First-principles data

- CuPu3S6 (Cmc21): r2SCAN meta-GGA volume 22.5 Å^3/atom
- NiPdAu2Sn8 (I4/mmm): r2SCAN meta-GGA volume 23.3 Å^3/atom
- Al₄As₃GaSb₂ (R3m): r2SCAN meta-GGA volume 25.3 Å^3/atom
- KTi(CO3)(PO4) (P21): r2SCAN meta-GGA volume 14.0 Å^3/atom
- TaW₃ (Immm): r2SCAN meta-GGA volume 16.3 Å^3/atom
- CdCu₂HfS₄ (I4̄): r2SCAN meta-GGA volume 21.1 Å^3/atom
- orthorhombic Cu₂GeS₄Zn: MACE-MPA-0+D3(BJ) (machine-learned potential) volume 18.4 Å^3/atom
- AuCo₃O₆ (P2₁/c): r²SCAN+U volume 10.2 Å^3/atom
- BaₓCa₁₋ₓMoO₄ (x = 0.35) (I4₁/a), random solid solution: r2SCAN meta-GGA volume 14.3 Å^3/atom
- Ni₅Ta (F4̄3m): SOGGA volume 11.4 Å^3/atom
- As₂Ga₃InPSb (Pmm2): r2SCAN meta-GGA volume 24.9 Å^3/atom
- KS₂Tl (P6̄m2): PET-OMat-S (machine-learned potential) volume 31.3 Å^3/atom
- AgCoNNi₂ (P4/mmm): r2SCAN meta-GGA volume 11.1 Å^3/atom
- BaO₆SnTi₂ (P4/mmm): SevenNet-0 (machine-learned potential) volume 12.7 Å^3/atom
- CrO₆Re (P4/mmm): r2SCAN meta-GGA volume 12.6 Å^3/atom
- AlBInP₃ (Cm), +2.4% strain applied along the [010] axis: PBEsol+D3 volume 18.7 Å^3/atom
- CaMgCu (P-62m): r2SCAN meta-GGA volume 22.7 Å^3/atom
- Nb₂Si₂W (P4/mbm): r2SCAN meta-GGA volume 15.3 Å^3/atom
- B₄MoNb₂Ti₃ (Amm2): r2SCAN meta-GGA volume 11.8 Å^3/atom
- ordered Ta₀.₅Nb₀.₅W₂ (C2/m): r2SCAN meta-GGA volume 16.5 Å^3/atom
- AgIn₂Zn (R3̄m), +1.2% equibiaxial strain in (0001): HSE06 hybrid DFT volume 21.3 Å^3/atom
- Al₂As₄Ga₂HgS₄Zn₃ (P1): r2SCAN meta-GGA volume 21.9 Å^3/atom
- Cu₂GaInPd₂Ti₂ (P4̄m2): r2SCAN meta-GGA volume 14.9 Å^3/atom
- Ge₂In₄Sr (Cmmm): r2SCAN meta-GGA volume 26.2 Å^3/atom